First-principles data

According to r2SCAN shifted to the HSE06 gap, LaPaV2O8 (I-4) has a static refractive index n(0) of 2.47, an optical dielectric constant of 6.12, an index of refraction n for 589 nm light of 3.45, a Δn(λ → ∞) of 0.313, a 589 nm birefringence of 0.779 and a direct optical absorption onset E_onset at 1 μm⁻¹ of 1.58 eV.
According to r2SCAN+rVV10 shifted to the HSE06 gap, CsGaPu2Cl8 (P2/m) has a static refractive index n(0) of 1.81, an optical dielectric constant of 3.28, an index of refraction n for 589 nm light of 1.84, a Δn(λ → ∞) of 0.018, a 589 nm birefringence of 0.020 and an Abbe number of 36.